crystal  symmetry  theory  remark  result
potassium magnesium cadmium antimonide (KMg2Cd2Sb3)  R-3m, no. 166  DFT-PBEsol  -  conventional cell volume (hexagonal axes, Z = 3) 716.6 Å³; volume per atom 29.86 Å³
Al7N3P3As  Imm2, no. 44  PET-OMAD-S (machine-learned potential)  -  unit cell volume 439.0 Å³; number of formula units Z 2
indium gallium aluminum arsenide (In2GaAl3As6)  Cm, no. 8  optB88-vdW  -  volume of the unit cell (24 atoms) 614.5 Å³
AlNSCl3  C2/m, no. 12  HSE06+D3  -  unit-cell volume 596.9 Å³; number of atoms in the cell 24
Eu2NBr  P-3m1, no. 164  DFT (r2SCAN)  -  cell volume (Z = 1) 89.40 Å³; volume per atom 22.35 Å³
intermetallic SmCuPb  P63mc, no. 186  DFT (r2SCAN)  -  unit cell volume (6 atoms) 139.6 Å³
barium palladium germanide (BaPd2Ge2)  I4/mmm, no. 139  DFT (r2SCAN)  -  unit cell volume (Z = 2) 222.9 Å³
LaIrSbO6  P-31m, no. 162  MACE-MPA-0 (machine-learned potential)  -  unit cell volume (Z = 2) 258.6 Å³; volume per atom 14.37 Å³
Ni2CuIn3  Cmmm  DFT (LDA)  -  volume of the conventional unit cell (Z = 2) 200.4 Å³; volume per atom 16.70 Å³
Mn2B2Si  Cmmm, no. 65  hybrid DFT (HSE06)  -  cell volume V (10 atoms) 81.99 Å³
layered perovskite Sr2IrO4  -  DFT (r2SCAN)  -  unit-cell volume 776.7 Å³; number of formula units Z 8
Cu3Zn2Al  Cmmm  DFT-PBEsol  -  volume of the unit cell 149.6 Å³; number of atoms in the cell 12
copper hafnium phosphide (Cu2HfP2)  P-3m1, no. 164  DFT (LDA)  -  volume of the conventional unit cell 72.68 Å³; number of formula units Z 1
intermetallic Ta2Ru2PtCo3  C2/m, no. 12  hybrid DFT (HSE06)  -  conventional cell volume (Z = 2) 212.6 Å³
intermetallic Cs2Pt  P63/mmc, no. 194  DFT-PBEsol  doubtful  volume of the conventional unit cell (Z = 2) 214.0 Å³
intermetallic ZrTaW4  P63mc, no. 186  HISS  -  cell volume V (Z = 2) 213.4 Å³; volume per atom 17.78 Å³
intermetallic SrPdGa4  Pmma, no. 51  DFT (r2SCAN)  -  volume of the unit cell (Z = 2) 241.4 Å³
Hf5Ga  Cmmm  DFT (r2SCAN)  -  unit cell volume 248.9 Å³; number of atoms in the cell 12; volume per atom 20.74 Å³
intermetallic SrMg2Hg6  Immm, no. 71  hybrid DFT (HSE06)  -  volume of the conventional unit cell 454.7 Å³; number of formula units Z 2
rubidium nitride (RbN3)  P4/mmm, no. 123  SevenNet-l3i5+D3(BJ) (machine-learned potential)  -  unit cell volume 78.23 Å³; number of atoms in the cell 4
hafnium zirconium boride (HfZrB2)  Amm2, no. 38  DFT (r2SCAN)  -  unit cell volume 105.9 Å³; number of formula units Z 2
V4O9(OH)  Aem2, no. 39  r2SCAN+U  -  unit cell volume (Z = 4) 717.0 Å³; volume per atom 11.95 Å³
Na2BeGeCl6  R3, no. 146  DFT (r2SCAN)  -  unit cell volume (hexagonal axes) 749.7 Å³; number of atoms in the cell 30; volume per atom 24.99 Å³
intermetallic Ta8Ru3Cu5  P4mm, no. 99  MACE-MPA-0 (machine-learned potential)  -  unit cell volume 246.3 Å³; number of atoms in the cell 16